phonons at Γ and the response to a field (r²SCAN) gives Na2GaAlSn4 (space group P21) (temperature: 900, bands: hse06, carriers: electrons, doping: 19) an ε$_{static}$ as supplied to AMSET of 23.9 and an effective polar optical phonon energy ħω_po of 13 meV.
phonons at Γ and the response to a field (r²SCAN+rVV10) predicts that AgInTeSe (space group I2$_1$2$_1$2$_1$, #24) (temperature: 300, bands: hse06, carriers: electrons, doping: 19) has an ε$_{static}$ as supplied to AMSET of 11.9 and an effective polar optical phonon energy ħω_po of 21 meV.
phonons at Γ and the response to a field (r²SCAN) predicts that AgCuMgGeTe4 (space group I-4) (temperature: 900, bands: hse06, carriers: holes, doping: 19) has an ε$_{static}$ as supplied to AMSET of 12.9 and an effective polar optical phonon energy ħω_po of 24 meV.
phonons at Γ and the response to a field (r²SCAN+rVV10) predicts that SnGe$_4$Te$_4$Se (space group R3m, #160) (temperature: 600, bands: hse06, carriers: holes, doping: 19) has an ε$_{static}$ as supplied to AMSET of 84.1 and an effective polar optical phonon energy ħω_po of 19 meV.
phonons at Γ and the response to a field (r²SCAN+rVV10) predicts that AgMg2AlTe4 (space group I-42m) (temperature: 300, carriers: holes, doping: 19) has an ε$_{static}$ as supplied to AMSET of 8.1 and an effective polar optical phonon energy ħω_po of 32 meV.
phonons at Γ and the response to a field (r²SCAN+rVV10) gives SbAs$_3$Te$_6$ (space group P2$_1$/m, #11) an ε$_{static}$ as supplied to AMSET of 71.8 and an effective polar optical phonon energy ħω_po of 12 meV.
phonons at Γ and the response to a field (r²SCAN) gives chalcopyrite magnesium silicon diphosphide an ε$_{static}$ as supplied to AMSET of 10.1 and an effective polar optical phonon energy ħω_po of 55 meV.
phonons at Γ and the response to a field (r²SCAN) predicts that CuPt-ordered In$_{0.5}$Ga$_{0.5}$P has an ε$_{static}$ as supplied to AMSET of 12.3 and an effective polar optical phonon energy ħω_po of 44 meV.
phonons at Γ and the response to a field (r²SCAN+rVV10) predicts that Ba$_2$ZnS$_3$ (space group Pnma, #62) has an ε$_{static}$ as supplied to AMSET of 12.0 and an effective polar optical phonon energy ħω_po of 32 meV.
phonons at Γ and the response to a field (r²SCAN) predicts that Rb2Te3 (space group Pnma) has an ε$_{static}$ as supplied to AMSET of 11.1 and an effective polar optical phonon energy ħω_po of 11 meV.
phonons at Γ and the response to a field (r²SCAN+rVV10) predicts that BiSb3Te6 (space group R3m) (temperature: 600, bands: hse06, carriers: electrons, doping: 19) has an ε$_{static}$ as supplied to AMSET of 129.8 and an effective polar optical phonon energy ħω_po of 17 meV.
phonons at Γ and the response to a field (r²SCAN) gives Ru$_2$HfSi (space group Fm$\bar{3}$m, #225) (temperature: 900, bands: hse06, carriers: electrons, doping: 19) an ε$_{static}$ as supplied to AMSET of 53.6 and an effective polar optical phonon energy ħω_po of 37 meV.